Rb3Lu3Te2S4 in P-3m1
functional: PBEsol, quasi-harmonic to first order, at constant pressure
isobaric heat capacity C<sub>p</sub> at 300 K (PBEsol): 293 J/(mol K)

NaI in Fm-3m
functional: DFT (PBEsol)
average linear thermal expansion coefficient at 300 K: 42.50 ppm/°C
Grüneisen coefficient at a temperature of 300 K: 1.766
heat capacity C<sub>p</sub> at 300 K: 52.26 J/(mol K)
entropy at 298.15 K: 97.80 J/(mol K)
expt.: linear thermal expansion coefficient 48 10⁻⁶/K (NaCl type), Grüneisen parameter 1.71 (high-temperature limit, thermal expansion data), heat capacity 52.09 J/(mol K) (298 K), standard entropy 98.53 J/(mol K) (298 K)

LaOsSi<sub>3</sub> in No. 107
functional: PBEsol, quasi-harmonic to first order, at constant pressure
isobaric heat capacity C<sub>p</sub> at 300 K (PBEsol): 114.5 J/(mol K)

La<sub>3</sub>YI<sub>2</sub>O<sub>12</sub>Cl<sub>2</sub> in No. 18, element: I
functional: r2SCAN, harmonic, at constant volume
harmonic heat capacity C<sub>V</sub> at 298 K (r2SCAN): 392 J/(mol K)